Calculated properties

crystal & space group & method & result \\
\hline
KHBr$_{2}$ & R$\bar{3}$m, No. 166 & BEEF-vdW & cell volume V (hexagonal axes, Z = 3) 457.5 Å³; volume per atom 38.12 Å³ \\
orthorhombic perovskite LaGaO$_{3}$ & - & PET-OMat-S (machine-learned potential) & cell volume V 245.4 Å³; number of formula units Z 4; volume per atom 12.27 Å³ \\
HfTiRu2 & P4/mmm & r²SCAN & cell volume V 62.60 Å³; number of formula units Z 1; volume per atom 15.65 Å³ \\
CuPt-ordered InAlP$_{2}$ & - & GGA-PBEsol & cell volume V (hexagonal axes) 273.5 Å³; number of formula units Z 3; volume per atom 22.79 Å³ \\
Na2InGaS4 & I-4 & WC & cell volume V (16 atoms) 393.3 Å³; volume per atom 24.58 Å³ \\
HfSnSi2O8 & P2 & r²SCAN & cell volume V 131.0 Å³; number of formula units Z 1; volume per atom 10.92 Å³ \\
Cs2ThBr3Cl2I & Fmm2 & GGA-PBEsol & cell volume V 1396 Å³; number of atoms in the cell 36 \\
MoPI & P$\bar{6}$m2, No. 187 & rev-vdW-DF2 & cell volume V 146.2 Å³; number of atoms in the cell 6 \\
In$_{2}$Te$_{2}$S$_{3}$ & C2/m, No. 12 & PET-MAD-S 1.6+D3(BJ) (machine-learned potential) & cell volume V (Z = 2) 387.8 Å³ \\
Cu$_{2}$Ni$_{3}$S$_{4}$ & P2$_{1}$/c, No. 14 & r2SCAN+rVV10 & cell volume V 246.4 Å³; number of atoms in the cell 18 \\
Re3SnS4Se4 & Pmm2 & PBE+D3(BJ) & cell volume V (12 atoms) 237.0 Å³; volume per atom 19.75 Å³ \\
CuGa$_{2}$AsS$_{2}$ & I$\bar{4}$m2, No. 119 & r²SCAN & cell volume V 239.6 Å³; number of atoms in the cell 12; volume per atom 19.97 Å³ \\
C$_{5}$H$_{5}$FIN & P2$_{1}$/m, No. 11 & HSE06+D3 & cell volume V 362.6 Å³; number of atoms in the cell 26 \\
Au3Si & Pmmm & GGA-PBEsol & cell volume V 66.64 Å³; number of atoms in the cell 4 \\
Ru$_{3}$Pt & Pm$\bar{3}$m, No. 221 & r²SCAN & cell volume V (Z = 1) 55.87 Å³ \\
Pt$_{2}$GeSi & P4/mmm, No. 123 & GGA-PBE & cell volume V 61.64 Å³; number of formula units Z 1 \\